At the r2SCAN+rVV10 level, CsLiBe2I4Cl2 in P1 shows a unit cell volume of 320.7 Å³ and a number of formula units Z of 1. At the PBEsol level, Co₆HfZr₂Si₆ in C2/m shows a unit cell volume (30 atoms) of 392.6 Å³.